r2SCAN predicts that monoclinic SrWN3 (space group C2/m) (T = 600 K) has a lattice thermal conductivity of 3.9 W/(m K), an isotopically pure lattice thermal conductivity of 4.0 W/(m K), a lattice thermal conductivity in 100 nm grains of 3.1 W/(m K), a lattice thermal diffusivity of 1.6 mm²/s, an isochoric heat capacity of 2.48 MJ/(m³ K) and a heat capacity weighted anharmonic linewidth percent of frequency of 4.0.
r2SCAN gives Ca2TiSn2O8 (space group C2/m) (at 300 K) a lattice thermal conductivity (a) of 5.7 W/(m K), a lattice thermal conductivity (b) of 8.6 W/(m K) and a lattice thermal conductivity (c) of 7.4 W/(m K).
r2SCAN+rVV10 gives defect chalcopyrite cadmium gallium selenide (space group I-4) (T = 600 K) a lattice thermal conductivity (a) of 2.1 W/(m K), a lattice thermal conductivity (b) of 2.1 W/(m K) and a lattice thermal conductivity (c) of 2.5 W/(m K).
r2SCAN gives monoclinic gallium tantalate (space group C2/m) (T = 600 K) a lattice thermal conductivity of 3.7 W/(m K), an isotopically pure lattice thermal conductivity of 3.7 W/(m K), a lattice thermal conductivity in 100 nm grains of 2.8 W/(m K), a lattice thermal diffusivity of 1.2 mm²/s, an isochoric heat capacity of 3.03 MJ/(m³ K) and a heat capacity weighted anharmonic linewidth percent of frequency of 4.9.
r2SCAN+rVV10 predicts that triclinic GaPSe2S2 (space group P1) (T = 600 K) has a lattice thermal conductivity (a) of 2.2 W/(m K), a lattice thermal conductivity (b) of 2.1 W/(m K) and a lattice thermal conductivity (c) of 2.7 W/(m K).
r2SCAN+U predicts that tetragonal MgV2O4 (space group I41/a) (T = 300 K) has a lattice thermal conductivity of 35 W/(m K), an isotopically pure lattice thermal conductivity of 35 W/(m K), a lattice thermal conductivity in 100 nm grains of 15 W/(m K), a lattice thermal diffusivity of 12 mm²/s, an isochoric heat capacity of 2.85 MJ/(m³ K) and a heat capacity weighted anharmonic linewidth percent of frequency of 0.74.
r2SCAN+rVV10 gives monoclinic SbP5 (space group Cm) (T = 600 K) a lattice thermal conductivity (a) of 1.5 W/(m K), a lattice thermal conductivity (b) of 7.5 W/(m K) and a lattice thermal conductivity (c) of 0.56 W/(m K).
r2SCAN+U+rVV10 gives monoclinic Mn5SnO12 (space group C2/m) (T = 300 K) a lattice thermal conductivity of 41 W/(m K), an isotopically pure lattice thermal conductivity of 41 W/(m K), a lattice thermal conductivity in 100 nm grains of 26 W/(m K), a lattice thermal diffusivity of 15 mm²/s, an isochoric heat capacity of 2.66 MJ/(m³ K) and a heat capacity weighted anharmonic linewidth percent of frequency of 0.65.
r2SCAN+U predicts that LaCrO3 (space group Pnma) (at 600 K) has a lattice thermal conductivity (a) of 3.5 W/(m K), a lattice thermal conductivity (b) of 2.8 W/(m K) and a lattice thermal conductivity (c) of 3.5 W/(m K).
r2SCAN gives BaYSi4N7 (space group P63mc) (at 300 K) a lattice thermal conductivity of 11 W/(m K), an isotopically pure lattice thermal conductivity of 11 W/(m K), a lattice thermal conductivity in 100 nm grains of 5.3 W/(m K), a lattice thermal diffusivity of 4.9 mm²/s, an isochoric heat capacity of 2.17 MJ/(m³ K) and a heat capacity weighted anharmonic linewidth percent of frequency of 0.73.
r2SCAN+U gives orthorhombic Ba3CoRu2O9 (space group Cmcm) (T = 300 K) a lattice thermal conductivity of 3.4 W/(m K), an isotopically pure lattice thermal conductivity of 3.4 W/(m K), a lattice thermal conductivity in 100 nm grains of 2.6 W/(m K), a lattice thermal diffusivity of 1.4 mm²/s, an isochoric heat capacity of 2.48 MJ/(m³ K) and a heat capacity weighted anharmonic linewidth percent of frequency of 2.0.
r2SCAN+U gives orthorhombic magnesium manganite (space group Imma) (T = 300 K) a lattice thermal conductivity of 18 W/(m K), an isotopically pure lattice thermal conductivity of 18 W/(m K), a lattice thermal conductivity in 100 nm grains of 10 W/(m K), a lattice thermal diffusivity of 6.2 mm²/s, an isochoric heat capacity of 2.89 MJ/(m³ K) and a heat capacity weighted anharmonic linewidth percent of frequency of 0.84.